crystal, space group, theory, remark, result
Hf-Ir-In compound Hf5IrIn4, P4/mmm, PET-OMat-S (machine-learned potential), -, unit cell volume 208.2 Å³; number of atoms in the cell 10
zirconia (ZrO2), I4/m, DFT (PBEsol), -, conventional cell volume (Z = 8) 340.6 Å³
GaAsTe2, R-3m, WC, -, unit cell volume (hexagonal axes) 313.6 Å³; number of formula units Z 3
scandium aluminum oxide Sc3AlO, Pm-3m, DFT (PBEsol), -, unit cell volume (5 atoms) 81.55 Å³; volume per atom 16.31 Å³
Co-Pt compound Co4Pt5, I4/mmm, r2SCAN meta-GGA, -, volume of the conventional unit cell (Z = 2) 245.0 Å³
Te, P3121, WC, doubtful: it relaxed to a cell whose proportions differ from the given one's by over 8%, cell volume V (3 atoms) 95.41 Å³; volume per atom 31.80 Å³
spinel ZnSc2S4, -, HSE06+D3, -, unit cell volume 1117 Å³; number of formula units Z 8
boron nitride (BN), P63/mmc, PBE+rVV10L, -, unit cell volume (4 atoms) 37.46 Å³